La₂Ir₉Al₁₆ (space group Immm, No. 71) by r²SCAN => per-atom electron population of the occupied Al(3p) states 2.1, mean energy of the filled aluminum 3p states measured from the Fermi level -4.25 eV
CrNpOS₂ (space group C2/m, No. 12) by r²SCAN => per-atom electron population of the occupied Cr(3d) states 4.5, mean energy of the filled chromium 3d states measured from the Fermi level -3.22 eV, per-atom electron population of the occupied Np(6d) states 1.4, mean energy of the filled neptunium 6d states measured from the Fermi level -4.79 eV, per-atom electron population of the occupied Np(5f) states 4.1, mean energy of the filled neptunium 5f states measured from the Fermi level -0.60 eV
Y2PbAt2 (space group R-3m) by r2SCAN+rVV10 => per-atom electron population of the occupied Y(4d) states 1.9, mean energy of the filled yttrium 4d states measured from the valence band edge -2.41 eV, per-atom electron population of the occupied Pb(6s) states 1.5, mean energy of the filled lead 6s states measured from the valence band edge -8.47 eV, per-atom electron population of the occupied Pb(6p) states 3.3, mean energy of the filled lead 6p states measured from the valence band edge -1.39 eV
Ag₂Bi₂PdO₆ (space group C2/m, No. 12) by r²SCAN => per-atom electron population of the occupied Ag(4d) states 9.7, mean energy of the filled silver 4d states measured from the valence band edge -2.92 eV, per-atom electron population of the occupied Bi(6s) states 1.8, mean energy of the filled bismuth 6s states measured from the valence band edge -9.15 eV, per-atom electron population of the occupied Bi(6p) states 1.3, mean energy of the filled bismuth 6p states measured from the valence band edge -4.28 eV
Ba3PtGa2 (space group C2/c) by r²SCAN => per-atom electron population of the occupied Ga(4p) states 2.9, mean energy of the filled gallium 4p states measured from the Fermi level -1.73 eV
Sr2Cu4AlSi (space group P-3m1) by r²SCAN => per-atom electron population of the occupied Cu(3d) states 9.8, mean energy of the filled copper 3d states measured from the Fermi level -3.49 eV, per-atom electron population of the occupied Al(3p) states 3.1, mean energy of the filled aluminum 3p states measured from the Fermi level -2.55 eV, per-atom electron population of the occupied Si(3p) states 3.9, mean energy of the filled silicon 3p states measured from the Fermi level -3.14 eV
Sr₃Pt₂Al₂ (space group Pbcm, No. 57) by r²SCAN => per-atom electron population of the occupied Pt(5d) states 9.3, mean energy of the filled platinum 5d states measured from the Fermi level -3.28 eV, per-atom electron population of the occupied Al(3p) states 2.7, mean energy of the filled aluminum 3p states measured from the Fermi level -2.01 eV
Ni₄Rh₅ (space group I4/mmm, No. 139) by r²SCAN => per-atom electron population of the occupied Ni(3d) states 8.7, mean energy of the filled nickel 3d states measured from the Fermi level -2.17 eV, per-atom electron population of the occupied Rh(4d) states 8.2, mean energy of the filled rhodium 4d states measured from the Fermi level -3.05 eV
La2FeInO6 (space group P21/c) by r2SCAN+U => per-atom electron population of the occupied La(5d) states 1.1, mean energy of the filled lanthanum 5d states measured from the valence band edge -2.89 eV, per-atom electron population of the occupied La(4f) states 0.2, mean energy of the filled lanthanum 4f states measured from the valence band edge -2.05 eV, per-atom electron population of the occupied Fe(3d) states 5.6, mean energy of the filled iron 3d states measured from the valence band edge -5.79 eV
ZnNiGeO4 (space group P4122) by r2SCAN+U => per-atom electron population of the occupied Ge(4p) states 0.9, mean energy of the filled germanium 4p states measured from the valence band edge -5.31 eV, per-atom electron population of the occupied O(2p) states 5.2, mean energy of the filled oxygen 2p states measured from the valence band edge -3.42 eV
Nb₅VSb₂ (space group P4̄m2, No. 115) by r²SCAN => per-atom electron population of the occupied Nb(4d) states 4.4, mean energy of the filled niobium 4d states measured from the Fermi level -1.94 eV, per-atom electron population of the occupied V(3d) states 3.9, mean energy of the filled vanadium 3d states measured from the Fermi level -1.22 eV, per-atom electron population of the occupied Sb(5s) states 1.3, mean energy of the filled antimony 5s states measured from the Fermi level -10.63 eV
Mg₂Au₂Sn (space group P4/mbm, No. 127) by r²SCAN => per-atom electron population of the occupied Au(5d) states 9.8, mean energy of the filled gold 5d states measured from the Fermi level -5.17 eV, per-atom electron population of the occupied Sn(5s) states 1.7, mean energy of the filled tin 5s states measured from the Fermi level -7.19 eV, per-atom electron population of the occupied Sn(5p) states 3.2, mean energy of the filled tin 5p states measured from the Fermi level -3.20 eV
Cu₃MgCr₄O₁₂ (space group Im3̄, No. 204) by r2SCAN+U => per-atom electron population of the occupied Cu(3d) states 9.1, mean energy of the filled copper 3d states measured from the Fermi level -4.14 eV, per-atom electron population of the occupied Cr(3d) states 4.0, mean energy of the filled chromium 3d states measured from the Fermi level -2.84 eV, per-atom electron population of the occupied O(2p) states 5.0, mean energy of the filled oxygen 2p states measured from the Fermi level -3.80 eV
IrB3 (space group P63/mmc) by r²SCAN => per-atom electron population of the occupied Ir(5d) states 7.7, mean energy of the filled iridium 5d states measured from the Fermi level -4.34 eV, per-atom electron population of the occupied B(2p) states 2.4, mean energy of the filled boron 2p states measured from the Fermi level -6.56 eV
Cs₂WCl₂F₄ (space group C2/m, No. 12) by r2SCAN+U+rVV10 => per-atom electron population of the occupied Cs(5p) states 6.0, mean energy of the filled cesium 5p states measured from the valence band edge -7.26 eV, per-atom electron population of the occupied W(5d) states 3.5, mean energy of the filled tungsten 5d states measured from the valence band edge -3.69 eV, per-atom electron population of the occupied Cl(3p) states 5.6, mean energy of the filled chlorine 3p states measured from the valence band edge -2.67 eV
YbAg₂Se₂ (space group P3̄m1, No. 164) by r²SCAN => per-atom electron population of the occupied Ag(4d) states 9.9, mean energy of the filled silver 4d states measured from the Fermi level -5.29 eV, per-atom electron population of the occupied Yb(5d) states 1.6, per-atom electron population of the occupied Yb(4f) states 13.9, mean energy of the filled ytterbium 4f states measured from the Fermi level -0.16 eV, per-atom electron population of the occupied Se(4p) states 4.8